DFT results

crystal	space group	method	Fermi-level DOS projected onto Sc 3d orbitals (per eV per Sc atom)	Fermi-level DOS projected onto Cu 3d orbitals (per eV per Cu atom)	Fermi-level DOS projected onto Zn 3d orbitals (per eV per Zn atom)
Zn3Cu2Sc3	P-62m, hexagonal	r2SCAN	1.15	0.090	0.009